Simulation summary

Task: estimate the PBEsol+DMFT result for mawsonite Cu6Fe2SnS8 ((001) plane strained biaxially by +3%) (remark: not the ground state).
Answer: calculated band gap 0.0 eV

Q: What does r²SCAN+D3(BJ) give for NaLi5O6 (Cm)?
A: The mean electronic relative permittivity is 2.627 and the long-wavelength refractive index (mean over directions) is 1.621.

Task: estimate the r2SCAN result for La2VAgN (P4/mmm).
Answer: volume 22 Å³ per atom

Task: estimate the rVV10 result for a two-dimensional (2D) nanosheet of PtSe2 (R-3m) (layer count 2).
Answer: surface electron affinity 4.8 eV

Q: What does r2SCAN give for CsMgH3 (R-3m) (at 300 K)?
A: The median free path (heat carriers) is 79 nm, the median speed (heat carriers) is 1.9 km/s and the median lifetime (heat carriers) is 45 ps.

Q: What does r2SCAN give for Sc2HfSe4 (C2/m)?
A: The absorption of a small sphere in water (400 to 700 nm) is 11 μm²/μm³ and the absorption of a small sphere in water (700 to 1350 nm) is 10 μm²/μm³.

Q: What does r²SCAN+rVV10 give for Sb8S3 (R-3m)?
A: The reflectance (450 nm) is 60 %, the reflectance (550 nm) is 60 %, the reflectance (633 nm) is 57 % and the reflectance (650 nm) is 57 %.

Q: What does PBEsol+SOC give for Ca2La4Pb2ON (I4/mmm)?
A: The density of states within about 0.2 eV of the Fermi level is 0.690 states/eV per atom.

Q: What does r²SCAN+rVV10 give for Sr2CaMgSe4 (P2/m)?
A: The rms displacement at 298 K (Sr, a) is 0.098 Å, the rms displacement at 298 K (Sr, b) is 0.093 Å, the rms displacement at 298 K (Sr, c) is 0.094 Å, the rms displacement at 298 K (Ca, a) is 0.093 Å, the rms displacement at 298 K (Ca, b) is 0.094 Å and the rms displacement at 298 K (Ca, c) is 0.098 Å.

Q: What does r²SCAN with spin–orbit coupling give for n-type conduction in BiSb3Te6 (R-3m) (remark: The undoped crystal's own electrons and holes change the coefficient by 10 μV/K or more up to 10¹⁹ per cm³ at 300 K, up to 10¹⁹ at 600 K and up to 10²⁰ at 900 K, and the second set's often at heavier doping and lower temperature too. Those values, of which some even have their sign reversed, hang on the gap, and on giving electrons and holes the same relaxation time. r2SCAN usually makes a gap too narrow. HSE06 gives these bands a gap of 0.14 eV)?
A: The highest power factor over relaxation time (300 K) is 6.9 ×10¹⁰ W/(m K² s), the highest power factor over relaxation time (600 K) is 18 ×10¹⁰ W/(m K² s) and the highest power factor over relaxation time (900 K) is 29 ×10¹⁰ W/(m K² s).

Task: estimate the HSE06 result for LiSe (P-1).
Answer: calculated smallest direct gap 1.943 eV

Task: estimate the r²SCAN+U result for CuCoAs2O7 (P1).
Answer: volume 12 Å³ per atom

Task: estimate the r2SCAN result for SrCuMg2F8 (Cmmm).
Answer: largest spin moment on one atom 0.799 μB

Task: estimate the r2SCAN result for Y4CS (P2/m).
Answer: log moment slope with log volume 1.42

Task: estimate the r2SCAN result for Mg3WO6 (P21/c) (remark: has imaginary modes; without LO-TO splitting).
Answer: highest zone-center phonon 834 cm⁻¹

Task: estimate the r2SCAN result for Li3DySb2 (P-3m1).
Answer: absorption of a small sphere in water (400 to 700 nm) 10 μm²/μm³ and absorption of a small sphere in water (700 to 1350 nm) 1.5 μm²/μm³

Q: What does r2SCAN give for LaRh2Sb (Pnma)?
A: The interband ε2 (3 eV) is 13 and the interband ε2 (5 eV) is 8.5.

Q: What does r²SCAN+rVV10 give for Hg2TeS (P-4m2)?
A: The states at Fermi level with spin-orbit coupling is 0.00 per eV per atom.

Q: What does r²SCAN+rVV10 give for C26H20O4 (P-1)?
A: The electron density of states mass is 9.5 m_e, the effective density of conduction states at 300 K is 7.4e+20 per cm³, the distance to the next conduction band is 0.00 eV, the hole mass is 8.2 m_e, the hole density of states mass is 9.9 m_e and the effective density of valence states at 300 K is 7.9e+20 per cm³.

Q: What does r2SCAN give for a (101) slab of Y3Co4B4N3 (I4/mmm) (terminated by a half-occupied layer of Y over Co, B, N and Y)?
A: The outer atoms move out from slab middle (Y) is -0.17 Å.

Q: What does r2SCAN give for Y4P3Se (I4/mmm)?
A: The interband ε2 (0.5 eV) is 4.1, the interband ε2 (0.75 eV) is 1.0, the interband ε2 (1 eV) is 0.36, the interband ε2 (1.25 eV) is 0.23, the interband ε2 (1.5 eV) is 0.46 and the interband ε2 (2 eV) is 4.8.

Q: What does HSE06 give for the (110) surface of AgNbO(SeO3)2 (Cmcm) (ending in O over half a plane of Ag, Se and 3 O, from the bulk band edges)?
A: The surface electron affinity is 4.0 eV.

Q: What does r2SCAN give for Sc2Pt2Ge3 (Cmcm)?
A: The formation energy is -0.8 eV per atom.

Q: What does r²SCAN+U give for a (121) slab of GdCrO3 (Pnma)?
A: The surface ionization energy is 5.4 eV.

Task: estimate the r2SCAN result for a (111) slab of NbCuSi (P4/nmm).
Answer: surface energy 1.9 J/m²

Task: estimate the r2SCAN result for HfPd6Au2 (C2/m).
Answer: field gradient Vzz (Hf) -2.99 ×10²¹ V/m², quadrupole coupling size (Hf) 244 MHz and highest NQR line (Hf) 50.3 MHz

Q: What does r²SCAN+rVV10 give for Fr2Sb3 (Fmmm)?
A: The volume is 49 Å³ per atom.

Q: What does r2SCAN give for ScMg4Au5 (P4/mmm)?
A: The nearest neighbours (Mg–Au) is 2.83 Å and the nearest neighbours (Sc–Au) is 2.89 Å.

Task: estimate the the Boltzmann equation for a metal (on r²SCAN's electron-phonon coupling, with PBEsol's spin-orbit correction) result for Sc3P2Te (P63/mmc).
Answer: mean free path of electrons at 300 K 14.8 nm, phonon-limited resistivity at 300 K in r2SCAN, with any correction for spin-orbit coupling 18.65 μΩ cm, resistivity at 300 K of a square wire 8 nm wide in r2SCAN, with any correction for spin-orbit coupling 26.5 μΩ cm, Drude lifetime of the electrons at 300 K in r2SCAN, with any correction for spin-orbit coupling 28.3 fs, ratio of the highest to the lowest resistivity by direction in r2SCAN, with any correction for spin-orbit coupling 46.74 and phonon-limited resistivity at 300 K along the best direction in r2SCAN, with any correction for spin-orbit coupling 12.56 μΩ cm

Q: What does PBEsol give for ZrTiMoLi (F-43m) (remark: without LO-TO splitting)?
A: The highest zone-center phonon is 422 cm⁻¹.

Task: estimate the r²SCANh result for BiInO3 (Pnma).
Answer: calculated least direct gap 3.85 eV, calculated band gap with spin-orbit coupling 3.42 eV and density 9.07 g/cm³

Q: What does r2SCAN give for FeCo4Ni8 (C2/m) (remark: metallic, and in good metals electrons carry most of the heat)?
A: The bulk over shear modulus is 2.34, the longitudinal sound speed is 6.08 km/s, the transverse sound speed is 3.17 km/s, the mean sound speed is 3.55 km/s, the Debye temperature is 480 K and the minimum lattice thermal conductivity is 1.4 W/(m K).